DFT results

## FePd3Pt4(114) slab in I4/mmm, #139, FePd3Pt4-terminated, with FePd3Pt4 beneath
r2SCAN results
tensile surface stress averaged over directions: 3.2 N/m

## CuIn3Sb2Te2 in P-4m2, #115
rev-vdW-DF2 results
volume: 34.0 Å³ per atom

## Hf2CN in R-3m, #166
r2SCAN results
volume: 12.1 Å³ per atom

## CaMg2Ti2O7 in Cmc21
HSE06 results
calculated band gap: 4.21 eV